Simulation summary

V₈Au (I4/mmm, tetragonal); r2SCAN; volume of the conventional unit cell (Z = 2) 246.4 Å³
Ni₄Au (I4/m, tetragonal); r2SCAN; volume of the conventional unit cell 119.8 Å³; number of atoms in the cell 10; volume per atom 11.98 Å³